crystal  symmetry  system  theory  result
BaSSe2  P-421m  -  DFT (r2SCAN)  bulk modulus 33 GPa
BCu2GaSe4  I-4  -  the study of doping limits (r2SCAN, against HSE06's band edges)  n-type doping limit below the conduction band minimum 1.42 eV; lowest Fermi level attainable by p-type doping, referenced to the VBM -0.45 eV
4H-CSi  -  Ge–H defect pair (Ge_{Si}–H_{i})  hybrid DFT (HSE06)  binding energy (EF at the VBM, energy released on pairing) 0.04 eV; binding energy (EF at midgap, energy released on pairing) 0.04 eV; binding energy (EF at the CBM, energy released on pairing) -0.03 eV; binding energy (neutral defects, energy released on pairing) -0.02 eV
Na4O5Os  I4  -  DFT (r2SCAN)  valence band effective density of states Nv at room temperature 2.3e+20 per cm³; separation of the two highest valence bands in the VBM spin channel 0.00 eV; energy distance to the opposite-spin VBM 1.68 eV